Crystal & Symmetry & Theory & Result \\
\hline
Pb2 S1 Se1 Sn1 Te1 & Imm2 & r2SCAN & volume of the unit cell 359.3 Å³; number of formula units Z 2 \\
Cd1 Co2 F6 & P3̄1m & MACE-MPA-0 (machine-learned potential) & volume of the unit cell (Z = 1) 121.7 Å³ \\
Al2 As4 In3 Sb1 & R3m & r2SCAN & volume of the unit cell (hexagonal axes, 30 atoms) 822.1 Å³ \\
Al2 O1 Ti6 & P3̄m1 & PBEsol & volume of the unit cell (9 atoms) 132.1 Å³ \\
Ca3 O7 Zr2 & I4/mmm & rigid-ion Morse (force field) & volume of the unit cell (Z = 2) 344.1 Å³ \\
Hf2 O8 Ti1 Zr1 & Pm & PBEsol & volume of the unit cell (12 atoms) 132.4 Å³; volume per atom 11.03 Å³ \\
ZrH3 & Pm-3n & PBEsol & volume of the unit cell (8 atoms) 55.60 Å³ \\
Ag7 Cd4 Ge4 Li1 S16 & P1 & r2SCANh & volume of the unit cell 728.6 Å³; number of atoms in the cell 32; volume per atom 22.77 Å³ \\